Calculated properties

- cubic BeSe (110)/trigonal ZrSe2 (0001) interface: r2SCAN+rVV10 with HSE06 band edges valence offset (film less substrate) -0.56 eV, conduction offset (film less substrate) 1.93 eV
- BaNdCuO2(BO3) in P4bm: r2SCAN+U (remark: Some of its fitted couplings may be false, so none of these values can be relied on) Neel temperature without 4f moments 178 K, mean field temperature without 4f moments 584 K, Curie Weiss temperature without 4f moments -755 K, magnon bandwidth 458 meV, fastest magnon speed 130 km/s
- NaYCr2O8 in I-4m2: r²SCAN electron mass (in the ab plane) 1.3 m_e, electron mass (along c) 1.2 m_e
- Ti2Ta3W in P-1: r²SCAN states at Fermi level with spin-orbit coupling 1.17 per eV per atom, cohesive energy with spin-orbit coupling 6.58 eV/atom
- Ba2GeS4 in Pnma, n-type carriers: HSE06 with spin–orbit coupling highest power factor over relaxation time (300 K) 6.3 ×10¹⁰ W/(m K² s), highest power factor over relaxation time (600 K) 16 ×10¹⁰ W/(m K² s), highest power factor over relaxation time (900 K) 25 ×10¹⁰ W/(m K² s)
- CdSnO3 (cadmium metastannate) in R3c: PET-OMat-S (machine-learned potential) lowest optical phonon at the zone centre (negative if imaginary) 102.8 cm⁻¹, mean lattice thermal conductivity at 300 K 6.420 W/(m K), lattice thermal conductivity across the c axis at 300 K 6.453 W/(m K), lattice thermal conductivity along the c axis at 300 K 6.353 W/(m K), mean lattice thermal conductivity at 300 K with a single isotope of each element 6.484 W/(m K)
- ScHf5Ir6 in Immm: r²SCAN permittivity at 633 nm (ε1) 2.8, permittivity at 633 nm (ε2) 24
- Rb2MnZr2Se6 in C2/m: r2SCAN+rVV10 hole mass (along b) 1.7 m_e, hole mass (along a) 2.3 m_e, hole mass (normal to the ab plane) 26 m_e
- Al2Ge2O7 in C2/c, interstitial Ni: r2SCAN, against HSE06's band edges defect's donor level, below the conduction-band bottom 1.25 eV, defect's deepest level, from the nearer band edge 1.95 eV
- Y5Ni10Ir2 in Imm2: r²SCAN formation energy -0.43 eV per atom
- K4CeAc3O8 in R-3m: HSE sizes of the largest moments within atomic spheres (Ce) 0.94 μB
- Al4SbP3 in P-43m: HSE shear modulus (Hill average) 45.38 GPa, Young's modulus (Hill average) 114.4 GPa, energy of mixing from AlP and AlSb in the F-43m structure 65.88 meV/atom, Poisson's ratio (Hill average) 0.261, Vickers hardness (empirical estimate) 6.852 GPa, longitudinal speed of sound in a polycrystal 6.857 km/s